DFT results

Calculations on holes in LaY3(BO3)4 [R32] with HSE06 + spin-orbit coupling yield a Seebeck coefficient at 300 K (doping 1e+18 per cm³) of 582 μV/K, a Seebeck coefficient at 300 K (doping 1e+19 per cm³) of 385 μV/K, a Seebeck coefficient at 300 K (doping 1e+20 per cm³) of 199 μV/K and a Seebeck coefficient at 300 K (doping 1e+21 per cm³) of 74 μV/K. With harmonic phonons (r2SCAN, with PBEsol+U's Born charges), we obtain for rhombohedral Ag4Mn3O8 [R32] a lowest optical phonon at Γ (negative if imaginary) by r2SCAN of -16 cm⁻¹, a highest phonon at Γ without the LO shift by r2SCAN of 641 cm⁻¹, a lowest phonon among the waves that double the cell (negative if imaginary) by r2SCAN of -15 cm⁻¹, a most imaginary phonon (negative, or 0 if there is none) by r2SCAN of -16 cm⁻¹ and a top of the phonon spectrum by r2SCAN of 659 cm⁻¹. With r²SCAN, we obtain for monoclinic Ba7Au4P [Cm] a calculated band gap of 0.00 eV. Calculations on cubic VMnFeSi [F-43m] with r²SCAN yield a states at the Fermi level of 0.065 per eV per atom.